DFT results

We ran r²SCAN+rVV10 on Al0.65Si0.35O1.22N0.3 glass (remark: a learned potential made the glass) and found that its harmonic heat capacity (500 K) is 0.996 J/(g K) and its harmonic heat capacity (600 K) is 1.06 J/(g K).

We ran DFT (r2SCAN) on NaPd3Si2 [Imm2] and found that its states at the Fermi level per eV per atom of its element (Pd 4d) is 0.15 and its states at the Fermi level per eV per atom of its element (Si 3p) is 0.23.

When C13H9ClO2 [P-1] is calculated with r²SCAN+rVV10, the elastic constant (C44) is 3.0 GPa, the elastic constant (C55) is 7.2 GPa, the elastic constant (C66) is 3.9 GPa, the elastic constant (C14) is -0.7 GPa, the elastic constant (C15) is 0.7 GPa and the elastic constant (C16) is -1.4 GPa.

When Au substituting for Ag in AgC4N3 [Ima2] (1 in 6) is calculated with rVV10, the substitution energy is 0.58 eV.

We ran r²SCAN+rVV10 on BaInAlTe4 [P4/nbm] (temp. 300 K) and found that its lattice thermal conductivity is 1.8 W/(m K), its isotopically pure lattice thermal conductivity is 1.8 W/(m K), its lattice thermal conductivity in 100 nm grains is 1.2 W/(m K), its lattice thermal diffusivity is 1.7 mm²/s, its isochoric heat capacity is 1.07 MJ/(m³ K) and its heat capacity weighted anharmonic linewidth percent of frequency is 1.4.

When YFeCoB2 [I-4m2] is calculated with DFT (r2SCAN), the states at the Fermi level is 0.22 per eV per atom.

When Ti3MoRu3Co [P4mm] is calculated with BLYP (remark: doubtful: the run may have ended in a false, metastable or unconverged electronic or spin state), the net magnetic moment is 0.00 μB per atom.

We ran DFT (r2SCAN) on MgScIrSi [F-43m] and found that its volume is 15.4 Å³ per atom.

When Cmcm TlI(001) on F-43m BeTe(110) is calculated with r²SCAN+rVV10, the work of separation is 0.375 J/m², the shortest distance across is 2.48 Å and the interface dipole is -1.06 eV.

We ran DFT (r2SCAN) on Sc12AgAl3 [P4/mmm] and found that its field gradient Vzz (Ag) is -1.57 ×10²¹ V/m² and its field gradient's asymmetry (Ag) is 0.00.

We ran DFT (r2SCAN) on CaIrPdSi2 [I-4m2] and found that its bulk modulus is 127 GPa.

When Sc2BiAs [R-3m] is calculated with hybrid DFT (HSE06), the calculated band gap with spin-orbit coupling is 0.00 eV.

When C2HgN2Se2 [C2/m] (at 0.5 gigapascals) is calculated with GLLB-SC, the mean electron effective mass is 0.72 electron masses.

We ran DFT (r2SCAN) on CaY2Ag2Al7 [R-3m] and found that its reflectance (450 nm) is 58 %, its reflectance (550 nm) is 60 %, its reflectance (633 nm) is 59 % and its reflectance (650 nm) is 59 %.

We ran hybrid DFT (HSE06) on the (1 0 0) face of InAl4P2As3 [Imm2] (6.0 Å thin film) and found that its surface electron affinity is 4.85 eV.

When YCo4Sn4Ge2 [I-42m] is calculated with DFT (r2SCAN), the shear modulus is 55.3 GPa, the Young's modulus is 144 GPa, the Poisson ratio is 0.30, the density is 8.21 g/cm³, the hydrostatic bulk modulus is 121 GPa and the universal anisotropy index is 1.4.